First-principles data

GaTi4N3 in P63/mmc; r2SCAN; bulk modulus K: 217 GPa
C6H10O6 in C2; r2SCAN+rVV10 shifted to the HSE06 gap; direct absorption onset at α = 1 μm⁻¹: 6.08 eV; calculated offset of the absorption onset above the band gap: 0.01 eV; direct absorption onset at α = 10 μm⁻¹: 7.76 eV; direct absorption coefficient at 589 nm: 0.00 per μm; limiting efficiency of a 0.5-micrometre-thick solar cell based on the direct absorption spectrum: 0.0 %
Cd$_3$SnSeTe$_3$ in P4/mmm; SCAN; near-Fermi-level density of states (DOS, window half-width ≈ 0.2 eV): 0.211 states/eV per atom
magnesium indium selenide (MgIn$_2$Se$_4$) in P-42m, Br substitutional on Se (Br$_\text{Se}$), on 1 of 16 sublattice sites; HSE06; calculated max. energy gap near E$_F$: 1.810 eV; calculated E$_{gap}$ (HOMO-LUMO): 0.000 eV